First-principles data

Q: What does PBEsol+DMFT give for ZrTaNbSb (I4/mmm)?
A: The electronic specific heat coefficient is 7.404 mJ/(mol K²).

Q: What does PBEsol+DMFT give for TiYGe (I4/mmm)?
A: The electronic specific heat coefficient is 16.107 mJ/(mol K²).

Task: estimate the PBEsol+DMFT result for rhombohedral NiPrO₃.
Answer: electronic specific heat coefficient 13.000 mJ/(mol K²)

Q: What does PBEsol+DMFT give for RuAg6Pd2 (Immm)?
A: The electronic specific heat coefficient is 59.490 mJ/(mol K²).

Q: What does PBEsol+DMFT give for PdPt (Pmmn)?
A: The electronic specific heat coefficient is 9.692 mJ/(mol K²).

Task: estimate the PBEsol+DMFT result for VTa₂N₃ (P-62c).
Answer: electronic specific heat coefficient 2.520 mJ/(mol K²)

Q: What does PBEsol+DMFT give for Co₈VNbTi₆ (I4/mmm)?
A: The electronic specific heat coefficient is 95.23 mJ/(mol K²).

Q: What does PBEsol+DMFT give for Co2BiO6 (P-31m)?
A: The electronic specific heat coefficient is 46.674 mJ/(mol K²).